half-Heusler PdSnZr, (2 1 0) face | r2SCAN | surface energy 1.85 J/m²
monoclinic Cu4Hf2Ni3 (space group C2/m, #12), (0 0 1) face, non-spin-polarized | r2SCAN | surface energy 1.82 J/m²
tetragonal FeGa2Mn (space group I4/mmm, #139), (2 1 3) face | r2SCAN+rVV10 | surface energy 1.75 J/m²
CdZn4Se5 (space group I-4m2), (100) surface | r2SCAN+rVV10 | surface energy 0.53 J/m²
rhombohedral B2Pt3 (space group R-3c, #167), (01-12) face | r2SCAN | surface energy 1.41 J/m²
triclinic La8O32V7W (space group P1, #1), (1 0 0) face | PBEsol (remark: may be polar) | surface energy 0.48 J/m²
orthorhombic Ca5Mn8O24Sr3 (space group Pmc21, #26), (1 0 0) face | r2SCAN (remark: may be polar) | surface energy 1.30 J/m²
hexagonal B2CaRh3 (space group P6/mmm, #191), (0001) face, terminated by a half layer of Rh, with CaB2 beneath | r2SCAN | surface energy 2.18 J/m²